Q: What does optB88-vdW give for a fluorine dopant on an oxygen site in BiSeO [I4/mmm] (1 out of 10)?
A: The calculated widest gap near the Fermi level is 0.257 eV and the calculated gap between filled and empty levels is 0.000 eV.

Q: What does HSE06 give for RbGeF2Cl [P21/m]?
A: The calculated widest gap near the Fermi level is 4.693 eV and the calculated gap between filled and empty levels is 4.693 eV.